{"formula": "zircon-type LuVO4", "sg": "I41/amd", "xc": "GGA-PBEsol", "highest zone-centre vibration of the computed cell [cm⁻¹]": 906.7}
{"formula": "InGaBAlP4", "sg": "Pm", "xc": "PET-OMat-S (machine-learned potential)", "highest zone-centre vibration of the computed cell [cm⁻¹]": 616.4, "energy of mixing from InGa2AlP4 and InB2AlP4 in the Pm structure [meV/atom]": 16.70}
{"formula": "CoCu5", "sg": "No. 12", "xc": "SevenNet-l3i5 (machine-learned potential)", "highest zone-centre vibration of the computed cell [cm⁻¹]": 279.8}
{"formula": "SnGe3Te4", "sg": "Pm-3m", "xc": "GGA-PBEsol", "highest zone-centre vibration of the computed cell [cm⁻¹]": 127.7}
{"formula": "Ir2PbGe", "sg": "No. 187", "xc": "HISS", "highest zone-centre vibration of the computed cell [cm⁻¹]": 219.4, "energy of mixing from IrPb and IrGe in the P63/mmc structure [meV/atom]": 71.87}
{"formula": "Ca6Si2SO", "sg": "No. 12", "xc": "HSE", "highest zone-centre vibration of the computed cell [cm⁻¹]": 346.7}
{"formula": "Sc2SeSCl2", "sg": "No. 25", "xc": "rVV10", "highest zone-centre vibration of the computed cell [cm⁻¹]": 320.7, "energy of mixing from ScSCl and ScSeCl in the Pmmn structure [meV/atom]": 10.11}
{"formula": "AuSI", "sg": "No. 2", "xc": "r2SCAN+D3(BJ)", "highest zone-centre vibration of the computed cell [cm⁻¹]": 399.8}
{"formula": "AlPd3", "sg": "R-3m", "xc": "MACE-MPA-0 (machine-learned potential)", "highest zone-centre vibration of the computed cell [cm⁻¹]": 223.0}
{"formula": "YMnNiGe2", "sg": "No. 22", "xc": "r²SCAN", "remark": "doubtful", "highest zone-centre vibration of the computed cell [cm⁻¹]": 285.2, "energy of mixing from YMn2Ge2 and YNi2Ge2 in the I4/mmm structure [meV/atom]": -8.337}
{"formula": "ScFBrI", "sg": "No. 160", "xc": "rVV10", "highest zone-centre vibration of the computed cell [cm⁻¹]": 310.9}
{"formula": "ordered PbSn2S2Te0.5Se0.5", "sg": "No. 8", "case": "superlattice period 1 + 1", "xc": "PET-MAD-S 1.6 (machine-learned potential)", "highest zone-centre vibration of the computed cell [cm⁻¹]": 228.7}
{"formula": "ordered Cs0.5Rb1.5PtH2", "sg": "No. 38", "xc": "r²SCAN", "highest zone-centre vibration of the computed cell [cm⁻¹]": 1996}
{"formula": "LiScI4", "sg": "No. 10", "xc": "r2SCAN+D3(BJ)", "highest zone-centre vibration of the computed cell [cm⁻¹]": 282.3}
{"formula": "NaLuS2", "sg": "No. 166", "xc": "r²SCAN", "highest zone-centre vibration of the computed cell [cm⁻¹]": 290.1}
{"formula": "Ag2ZnSnS4", "sg": "I-4", "xc": "GGA-PBEsol", "highest zone-centre vibration of the computed cell [cm⁻¹]": 332.5}